cadmium zinc sulfide CdZn₂S₃ (space group Cc) by DD-RSH-CAM with spin-orbit coupling -> calculated DD-RSH-CAM direct–fundamental gap difference E_g,dir − E_g 0.00 eV